Simulation summary

HSE06 gives OsNi<sub>6</sub>Cu (P4/mmm) a unit cell volume (8 atoms) of 88.12 Å³ and a volume per atom of 11.02 Å³.
r2SCAN+rVV10 predicts that Cs<sub>4</sub>KCuO<sub>2</sub>S (P4/mmm) has a cell volume V of 294.6 Å³ and a number of atoms in the cell of 9.
PET-MAD-S 1.6+D3(BJ) (machine-learned potential) gives AuSbF<sub>4</sub> (Cmmm) a unit cell volume (12 atoms) of 215.5 Å³.
SOGGA gives SrMgAg<sub>2</sub>AlIn (C2/m) a cell volume V (24 atoms) of 547.2 Å³.
revPBE gives GdPt (Pnma) a unit cell volume (Z = 4) of 187.5 Å³.
PBE gives Ga<sub>4</sub>As<sub>3</sub>P (P-43m) a volume of the unit cell of 183.8 Å³ and a number of formula units Z of 1.
r2SCAN+rVV10 predicts that Tl<sub>2</sub>HfTe<sub>3</sub> (P2<sub>1</sub>/m) has a volume of the unit cell of 396.7 Å³, a number of atoms in the cell of 12 and a volume per atom of 33.06 Å³.
rev-vdW-DF2 predicts that WSn2S3Se3 (P3m1) has a unit cell volume of 204.9 Å³, a number of atoms in the cell of 9 and a volume per atom of 22.77 Å³.
SevenNet-l3i5 (machine-learned potential) gives Ba<sub>2</sub>NbSnO<sub>6</sub> (P4/mmm) a cell volume of 147.8 Å³ and a number of atoms in the cell of 10.
PBE+D3(BJ) predicts that 2H-stannic sulfide has a unit cell volume of 67.67 Å³ and a number of atoms in the cell of 3.
r2SCAN predicts that ordered BeZn<sub>0.5</sub>Hg<sub>0.5</sub>Se<sub>2</sub> (I-4) has a volume of the conventional unit cell of 336.8 Å³ and a number of atoms in the cell of 16.
HSE06 gives IrIn2BiO8 (Cmmm) (remark: not the ground state) a unit cell volume of 300.4 Å³ and a number of atoms in the cell of 24.
r2SCAN gives K<sub>2</sub>CdSiTe<sub>4</sub> (I-42m) a volume of the conventional unit cell (Z = 2) of 539.0 Å³.
r2SCAN gives YScPa2O8 (P-42m) a cell volume V (12 atoms) of 150.0 Å³.
PET-MAD-S 1.6 (machine-learned potential) gives PbSnSeTe (P2/m) a cell volume of 250.8 Å³ and a number of atoms in the cell of 8.
r2SCAN gives Zr<sub>3</sub>AuGa (Pmn2<sub>1</sub>) a volume of the conventional unit cell (20 atoms) of 407.2 Å³ and a volume per atom of 20.36 Å³.